Simulation summary

| crystal | space group | theory | remark | result | expt. |
|---|---|---|---|---|---|
| Dy3Fe2Si3 | Cmcm | r2SCAN | - | ρ 7.59 g/cm³ | - |
| YLuH4S4Cl2 | #6 | r2SCAN | - | ρ 3.482 g/cm³; mean NN distance 1.812 Å; unit-cell edge length a 7.492 Å; length of lattice vector b 3.831 Å; c 7.965 Å; β angle of the conventional unit cell 103.0 deg | - |
| amorphous silicon magnesium oxide (Si0.56Mg0.44O1.56) | - | r2SCAN+rVV10 | a learned potential made the glass | mass density 2.722 g/cm³; elastic modulus (E) 93.201 GPa; mean cationic coordination number ⟨CN⟩ 4.345; mean bond distance 1.820 Å; ΔE_f -2.983 eV atom⁻¹ | - |
| V2NiH6 | I4/mmm | PBEsol | - | ρ 5.22 g/cm³; energy relative to competing phases 65 meV/atom; total density of states (TDOS) at E_F 0.58 per eV per atom | - |
| a-Si30.2La11.8O18N40 | - | r2SCAN+rVV10 | a learned potential made the glass | mass density 4.200 g/cm³; elastic modulus (E) 137.187 GPa; mean cationic coordination number ⟨CN⟩ 4.793; mean bond distance 2.068 Å; ΔE_f -1.888 eV atom⁻¹ | - |
| IrIn16Sb16 | #217 | r2SCAN+rVV10 | - | ρ 5.94 g/cm³; atomisation energy per atom 2.95 eV atom⁻¹ | - |
| defect chalcopyrite CdIn2Te4 | - | r2SCAN | - | ρ 5.56 g/cm³; energy relative to competing phases -18 meV/atom; atomisation energy per atom 2.65 eV atom⁻¹ | density = 5.9 g/cm³ (defect chalcopyrite) |
| Sc3AsSe6 | F222 | r2SCAN+rVV10 | - | ρ 4.67 g/cm³; atomisation energy per atom 4.69 eV atom⁻¹ | - |